Computed values

Within RPBE, CoPt [#221] (remark: another spin order may be lower) is found to have a total magnetic moment of 2.35 μB/formula unit.
MnFe7 [#225] was studied in HSE06, where its total magnetic moment equals 25.43 μB/formula unit.